Simulation summary

| crystal | space group | case | method | result |
|---|---|---|---|---|
| Ba₂PaIrO₆ | Fm3̄m | 193Ir Mössbauer spectrum | DFT-r2SCAN | δIS (Ir, rel. to Ir metal) -2.04 mm/s; Mössbauer quadrupole splitting of iridium 0.00 mm/s |
| YNiSi₃ | Cmmm | - | DFT-r2SCAN | density ρ 4.74 g/cm^3; energy relative to the most stable decomposition products -12 meV per atom; atomisation energy per atom 5.26 eV/atom; density of states at the Fermi energy 0.25 per eV per atom |
| LaCoSn₅ | P4/mmm | 119Sn Mössbauer spectrum | DFT-r2SCAN | average Mössbauer isomer shift (IS) referenced to CaSnO₃ or SnO₂ 2.31 mm/s |
| Pd₆CuTe | C2/m | - | DFT-r2SCAN | Pd 4d orbital occupancy per atom 9.4; occupied Pd 4d band center relative to the Fermi level -2.65 eV; Cu 3d orbital occupancy per atom 9.8; occupied Cu 3d band center relative to the Fermi level -1.93 eV; Te 5s orbital occupancy per atom 1.7; occupied Te 5s band center relative to the Fermi level -12.64 eV |